Simulation summary

Compound & Space group & Method & Rb 4p orbital occupancy per atom & Rb 4p-band center vs. VBM (occupied states) [eV] & K 3p orbital occupancy per atom & K 3p-band center vs. VBM (occupied states) [eV] & Br 4p orbital occupancy per atom & Br 4p-band center vs. VBM (occupied states) [eV] \\
\hline
Rb3K3CaBr8 & R-3m & r2SCAN+rVV10 & 6.0 & -8.74 & 6.0 & -11.41 & 5.8 & -0.54 \\